Simulation summary

rhombohedral CaBi2Se2S2 (R-3m)
functional: HSE06+D3
cell volume (hexagonal axes): 534.7 Å³
number of atoms in the cell: 21
volume per atom: 25.46 Å³

FeCo2Zn (Fm-3m)
functional: HSE
volume of the unit cell (Z = 4): 201.8 Å³

trigonal BaZrTeO6 (P312)
functional: r²SCAN
unit cell volume (9 atoms): 145.9 Å³

tetragonal calcium nickel nitride (P42/mmc)
functional: DFT-LDA
cell volume V (6 atoms): 82.94 Å³

trigonal Mg2BeCd3S6 (P3m1)
functional: r²SCAN
cell volume V (12 atoms): 271.9 Å³

HgZn5Te6 (Cm)
functional: Stillinger-Weber (force field)
unit-cell volume: 700.8 Å³
number of formula units Z: 2
volume per atom: 29.20 Å³

ThPtAg (P-6m2)
functional: r²SCAN
volume of the unit cell (3 atoms): 66.87 Å³

hexagonal Hf3O (P6322)
functional: MACE-MPA-0 (machine-learned potential)
conventional cell volume (Z = 2): 137.5 Å³
volume per atom: 17.19 Å³

GaAlN2 (P3m1)
functional: DFT-LDA
volume of the conventional unit cell: 42.81 Å³
number of atoms in the cell: 4

tetragonal Ge2SiC (P-4m2)
functional: GFN1-xTB (tight binding)
unit-cell volume (Z = 1): 71.83 Å³

brannerite-type thorium titanate
functional: r²SCAN
unit cell volume: 232.0 Å³
number of atoms in the cell: 18

B2 PdBe (Pm-3m)
functional: r²SCAN
unit cell volume: 22.24 Å³
number of atoms in the cell: 2

Ga5NAs4 (I-4m2)
functional: GGA-PBEsol
unit cell volume (20 atoms): 399.0 Å³
volume per atom: 19.95 Å³

cubic PdFe (Pm-3m)
functional: DFT-LDA
conventional cell volume (2 atoms): 26.08 Å³
volume per atom: 13.04 Å³

tetragonal NaCuO (I4/mmm)
functional: LDA+U
cell volume V (Z = 8): 341.9 Å³
volume per atom: 14.25 Å³

Al3NPAs (P3m1)
functional: revPBE
volume of the conventional unit cell: 110.4 Å³
number of formula units Z: 1

ε-iron
functional: PET-OMAD-S (machine-learned potential)
unit cell volume: 19.63 Å³
number of atoms in the cell: 2

orthorhombic LaCoPtAl5 (Imm2)
functional: r²SCAN
conventional cell volume: 285.8 Å³
number of atoms in the cell: 16

cubic CrFeCoSi (F-43m)
functional: GGA-PBE
remark: doubtful
cell volume V (Z = 4): 179.6 Å³

orthorhombic Cd3S2Se (Pmn21)
functional: r²SCAN
unit cell volume: 317.8 Å³
number of formula units Z: 2

Ga2Al2GeO8 (C2/m)
functional: r²SCAN
unit cell volume (26 atoms): 266.5 Å³
volume per atom: 10.25 Å³

trigonal Hg3SSe2 (P-3m1)
functional: PET-MAD-S 1.6 (machine-learned potential)
volume of the unit cell (6 atoms): 137.9 Å³

monoclinic TiW5 (C2/m)
functional: HSE
cell volume: 188.9 Å³
number of atoms in the cell: 12

trigonal SrPbSO6 (P312)
functional: r²SCAN
volume of the unit cell: 121.0 Å³
number of atoms in the cell: 9
volume per atom: 13.45 Å³

wurtzite CuCl (P63mc)
functional: GFN1-xTB (tight binding)
volume of the conventional unit cell (Z = 2): 83.65 Å³

AuCu (P-6m2)
functional: r²SCAN
cell volume V: 29.74 Å³
number of formula units Z: 1
volume per atom: 14.87 Å³

IrS2 (Pa-3)
functional: PW91
unit cell volume (12 atoms): 190.1 Å³

wolframite-type indium tantalate
functional: PET-MAD-S 1.6 (machine-learned potential)
unit cell volume: 144.3 Å³
number of formula units Z: 2
volume per atom: 12.03 Å³

CuAl2S3Br (Cm)
functional: GGA-PBEsol
volume of the unit cell: 293.3 Å³
number of atoms in the cell: 14

rhombohedral Hf8Cd2Al2N5 (R3m)
functional: r²SCAN
unit cell volume (hexagonal axes, 51 atoms): 778.3 Å³

tetragonal Mg2Ti6Zn (I4/mmm)
functional: r2SCAN+rVV10
cell volume V (Z = 2): 319.7 Å³
volume per atom: 17.76 Å³

rhombohedral KPd3ZnS2 (R-3m)
functional: GGA-PBE
conventional cell volume (hexagonal axes): 506.3 Å³
number of atoms in the cell: 21